DFT results

ordered In₀.₅Al₀.₅N (Pmc2₁)
functional: DFT (r2SCAN)
Frohlich mass (hole): 1.5 m₀
electron effective mass in the Fröhlich model: 0.21 m₀

ordered CdTe₀.₈₇₅Se₀.₁₂₅ (F-43m)
functional: DFT (r2SCAN)
Frohlich mass (hole): 0.55 m₀
electron effective mass in the Fröhlich model: 0.096 m₀

SiCl₃ (C2/m)
functional: DFT (r2SCAN)
Frohlich mass (hole): 5.2 m₀
electron effective mass in the Fröhlich model: 1.1 m₀

2H-CuScO2 (P63/mmc)
functional: DFT (r2SCAN)
Frohlich mass (hole): 6.4 m₀
electron effective mass in the Fröhlich model: 1.1 m₀